DFT results

With r²SCAN, we obtain for YCo2Si2 (space group P4/nmm, tetragonal) a phonon-limited resistivity along the most conductive direction at 300 K of 41.10 μΩ·cm. With r²SCAN, we obtain for ScNiCu (space group Pnma, orthorhombic) a phonon-limited resistivity along the most conductive direction at 300 K of 15.83 μΩ·cm, an electrical resistivity anisotropy ratio (max/min) of 2.36, a Ziman resistivity ρe-ph at T = 77 K (r²SCAN) of 3.59 μΩ·cm, a phonon-limited (1/ρ)(dρ/dT) at T = 300 K from r2SCAN of 0.362 % per K, a Drude momentum relaxation time at T = 300 K calculated with r²SCAN of 12.9 fs and an intraband plasma energy at the r2SCAN level of 4.06 eV.